DFT results

a-Ag–Ge–Te (13 at.% Ag, 16 at.% Ge and 71 at.% Te)
functional: r2SCAN+rVV10
remark: a learned potential made the glass; its conductivities tend to be high
minimum thermal conductivity κ_min at 300 K from the Cahill model: 0.28 W/m-K
high-temperature limit of the Cahill-Pohl minimum thermal conductivity: 0.29 W/m-K
vL: 2.50 km/s
S-wave velocity: 1.34 km/s

a-Sb–Te–Se–S (14 at.% Sb, 13 at.% Te, 64 at.% Se and 9 at.% S)
functional: r2SCAN+rVV10
remark: a learned potential made the glass; its conductivities tend to be high
minimum thermal conductivity κ_min at 300 K from the Cahill model: 0.24 W/m-K
high-temperature limit of the Cahill-Pohl minimum thermal conductivity: 0.24 W/m-K
vL: 2.08 km/s
S-wave velocity: 1.10 km/s

a-Sn0.29In0.28Al0.25Zn0.18Ox
functional: r2SCAN+rVV10
remark: a learned potential made the glass
minimum thermal conductivity κ_min at 300 K from the Cahill model: 1.0 W/m-K
high-temperature limit of the Cahill-Pohl minimum thermal conductivity: 1.2 W/m-K
vL: 5.62 km/s
S-wave velocity: 2.79 km/s

amorphous In55Zn24Zr21 oxide
functional: r2SCAN+rVV10
remark: a learned potential made the glass
minimum thermal conductivity κ_min at 300 K from the Cahill model: 0.89 W/m-K
high-temperature limit of the Cahill-Pohl minimum thermal conductivity: 1.0 W/m-K
vL: 5.02 km/s
S-wave velocity: 2.46 km/s

amorphous hafnium aluminum silicon oxynitride (Hf0.41Al0.39Si0.2O0.81N0.663)
functional: r2SCAN+rVV10
remark: a learned potential made the glass
minimum thermal conductivity κ_min at 300 K from the Cahill model: 1.1 W/m-K
high-temperature limit of the Cahill-Pohl minimum thermal conductivity: 1.3 W/m-K
vL: 5.97 km/s
S-wave velocity: 3.22 km/s

amorphous La37Hf34Al29 oxide
functional: r2SCAN+rVV10
remark: a learned potential made the glass
minimum thermal conductivity κ_min at 300 K from the Cahill model: 0.85 W/m-K
high-temperature limit of the Cahill-Pohl minimum thermal conductivity: 0.94 W/m-K
vL: 4.81 km/s
S-wave velocity: 2.48 km/s

amorphous silicon lanthanum aluminum oxynitride (Si0.56La0.36Al0.08O1.407N0.248)
functional: r2SCAN+rVV10
remark: a learned potential made the glass
minimum thermal conductivity κ_min at 300 K from the Cahill model: 0.96 W/m-K
high-temperature limit of the Cahill-Pohl minimum thermal conductivity: 1.1 W/m-K
vL: 5.44 km/s
S-wave velocity: 2.88 km/s

a-Sn–Ge–As–Te (15 at.% Sn, 20 at.% Ge, 30 at.% As and 35 at.% Te)
functional: r2SCAN+rVV10
remark: a learned potential made the glass; its conductivities tend to be high
minimum thermal conductivity κ_min at 300 K from the Cahill model: 0.31 W/m-K
high-temperature limit of the Cahill-Pohl minimum thermal conductivity: 0.32 W/m-K
vL: 2.62 km/s
S-wave velocity: 1.44 km/s

amorphous Sb37Ga17Te40Se6
functional: r2SCAN+rVV10
remark: a learned potential made the glass; its conductivities tend to be high
minimum thermal conductivity κ_min at 300 K from the Cahill model: 0.27 W/m-K
high-temperature limit of the Cahill-Pohl minimum thermal conductivity: 0.28 W/m-K
vL: 2.45 km/s
S-wave velocity: 1.33 km/s

amorphous hafnium titanium oxide (Ti/(Hf+Ti) = 0.2)
functional: r2SCAN+rVV10
remark: a learned potential made the glass
minimum thermal conductivity κ_min at 300 K from the Cahill model: 0.93 W/m-K
high-temperature limit of the Cahill-Pohl minimum thermal conductivity: 1.0 W/m-K
vL: 4.86 km/s
S-wave velocity: 2.49 km/s

a-Ta0.62Si0.38Ox
functional: r2SCAN+rVV10
remark: a learned potential made the glass
minimum thermal conductivity κ_min at 300 K from the Cahill model: 0.77 W/m-K
high-temperature limit of the Cahill-Pohl minimum thermal conductivity: 0.82 W/m-K
vL: 4.04 km/s
S-wave velocity: 2.34 km/s

amorphous gallium indium zinc oxide (Ga0.36In0.32Zn0.32O1.34)
functional: r2SCAN+rVV10
remark: a learned potential made the glass
minimum thermal conductivity κ_min at 300 K from the Cahill model: 0.93 W/m-K
high-temperature limit of the Cahill-Pohl minimum thermal conductivity: 1.0 W/m-K
vL: 4.98 km/s
S-wave velocity: 2.57 km/s

a-Si0.56Mg0.32Al0.12Ox
functional: r2SCAN+rVV10
remark: a learned potential made the glass
minimum thermal conductivity κ_min at 300 K from the Cahill model: 1.2 W/m-K
high-temperature limit of the Cahill-Pohl minimum thermal conductivity: 1.4 W/m-K
vL: 6.37 km/s
S-wave velocity: 3.59 km/s

a-As–Te–Se–S (5 at.% As, 78 at.% Te, 6 at.% Se and 11 at.% S)
functional: r2SCAN+rVV10
remark: a learned potential made the glass; its conductivities tend to be high
minimum thermal conductivity κ_min at 300 K from the Cahill model: 0.23 W/m-K
high-temperature limit of the Cahill-Pohl minimum thermal conductivity: 0.23 W/m-K
vL: 2.14 km/s
S-wave velocity: 1.13 km/s

a-AlYOx (Al:Y = 62:38)
functional: r2SCAN+rVV10
remark: a learned potential made the glass
minimum thermal conductivity κ_min at 300 K from the Cahill model: 1.2 W/m-K
high-temperature limit of the Cahill-Pohl minimum thermal conductivity: 1.4 W/m-K
vL: 6.47 km/s
S-wave velocity: 3.52 km/s

amorphous Sn34Ga33In33 oxide
functional: r2SCAN+rVV10
remark: a learned potential made the glass
minimum thermal conductivity κ_min at 300 K from the Cahill model: 0.97 W/m-K
high-temperature limit of the Cahill-Pohl minimum thermal conductivity: 1.1 W/m-K
vL: 5.21 km/s
S-wave velocity: 2.69 km/s